{"compound": "SmAlO3", "space_group": "Pnma", "method": "rVV10", "volume of the conventional unit cell (Z = 4) [Å³]": 217.4}
{"compound": "YAsOSe2", "space_group": "C2/c", "method": "r2SCAN", "volume of the conventional unit cell [Å³]": 882.0, "number of atoms in the cell": 40, "volume per atom [Å³]": 22.05}
{"compound": "monoclinic Mg₃Zn₄CdS₈", "space_group": "Pm", "method": "PET-OMAD-S+D3(BJ) (machine-learned potential)", "volume of the conventional unit cell [Å³]": 327.8, "number of formula units Z": 1}
{"compound": "BaVSn2F8", "space_group": "P-1", "method": "r2SCAN", "volume of the conventional unit cell (Z = 1) [Å³]": 195.5}
{"compound": "rhombohedral Rb₂ScIO₆", "space_group": "R3̄m", "method": "r2SCAN", "volume of the conventional unit cell (hexagonal axes) [Å³]": 885.0, "number of atoms in the cell": 60}
{"compound": "rhombohedral Sn₂Si₄CGe₅", "space_group": "R3", "method": "PET-OMat-S (machine-learned potential)", "volume of the conventional unit cell (hexagonal axes, Z = 3) [Å³]": 781.9, "volume per atom [Å³]": 21.72}
{"compound": "tetragonal K₂TiNiH₆", "space_group": "P4/mmm", "method": "r2SCAN+rVV10", "volume of the conventional unit cell (10 atoms) [Å³]": 112.4, "volume per atom [Å³]": 11.24}
{"compound": "rhombohedral CdBe₄S₃Se₂", "space_group": "R3m", "method": "r2SCAN", "volume of the conventional unit cell (hexagonal axes) [Å³]": 524.9, "number of atoms in the cell": 30}
{"compound": "Cd2SbI", "space_group": "R-3m", "method": "r2SCAN+rVV10", "volume of the conventional unit cell (hexagonal axes) [Å³]": 353.6, "number of formula units Z": 3}
{"compound": "monoclinic Mn₂Fe₂Co", "space_group": "Cm", "method": "PBEsol", "volume of the conventional unit cell (Z = 2) [Å³]": 100.5, "volume per atom [Å³]": 10.05}
{"compound": "cubic CuCdCr₄S₈", "space_group": "F4̄3m", "method": "r2SCAN", "volume of the conventional unit cell [Å³]": 1022, "number of atoms in the cell": 56, "volume per atom [Å³]": 18.25}
{"compound": "orthorhombic CSi₃", "space_group": "Pmmn", "method": "GFN1-xTB (tight binding)", "volume of the conventional unit cell (Z = 2) [Å³]": 128.5}
{"compound": "tetragonal MgTi₂O₄", "space_group": "P4₁2₁2", "method": "r2SCAN", "volume of the conventional unit cell [Å³]": 305.2, "number of atoms in the cell": 28}
{"compound": "trigonal InGa₃P₃Sb", "space_group": "P3m1", "method": "PBEsol", "volume of the conventional unit cell [Å³]": 187.6, "number of formula units Z": 1}
{"compound": "LiLa2S3", "space_group": "P-3m1", "method": "r2SCAN", "volume of the conventional unit cell (6 atoms) [Å³]": 143.7}
{"compound": "AgCdAlSe3", "space_group": "Cm", "method": "r2SCAN", "volume of the conventional unit cell [Å³]": 312.6, "number of atoms in the cell": 12}
{"compound": "tetragonal TaRhAu₂", "space_group": "P4/mmm", "method": "r2SCAN", "volume of the conventional unit cell [Å³]": 65.44, "number of atoms in the cell": 4, "volume per atom [Å³]": 16.36}
{"compound": "cubic Ba₂ZrSnO₆", "space_group": "Fm3̄m", "method": "r2SCAN+rVV10", "volume of the conventional unit cell (Z = 4) [Å³]": 574.1}
{"compound": "monoclinic ordered TiI₁.₅Br₁.₅", "space_group": "Pm", "method": "r2SCAN+U+rVV10", "volume of the conventional unit cell [Å³]": 266.7, "number of atoms in the cell": 8, "volume per atom [Å³]": 33.34}
{"compound": "hexagonal FeTe", "space_group": "P63/mmc", "method": "PET-OMat-S (machine-learned potential)", "volume of the conventional unit cell (4 atoms) [Å³]": 76.26}
{"compound": "scheelite-type barium molybdate", "space_group": "I4₁/a", "method": "MS2", "volume of the conventional unit cell [Å³]": 401.3, "number of atoms in the cell": 24}
{"compound": "ZnCd3Te4", "space_group": "I-42m", "method": "r2SCAN", "volume of the conventional unit cell [Å³]": 535.1, "number of atoms in the cell": 16}
{"compound": "tetragonal Ca₂HFBr₂", "space_group": "P4̄m2", "method": "r2SCANh", "volume of the conventional unit cell [Å³]": 122.6, "number of atoms in the cell": 6, "volume per atom [Å³]": 20.43}
{"compound": "cubic Na₈MnP₄", "space_group": "Fd3̄m", "method": "PBE", "volume of the conventional unit cell [Å³]": 2385, "number of atoms in the cell": 104, "volume per atom [Å³]": 22.93}